r²SCAN+rVV10 run on Mg₂Al₂Se₃S₂ in P3̄m1, #164 finished: vertical distance between the top and bottom atoms of a layer = 12.31 angstrom, monolayer strain on release from the crystal = 0.0 %, interlayer d-spacing of the bulk = 15.68 angstrom, closest atomic contact between neighboring layers = 4.03 angstrom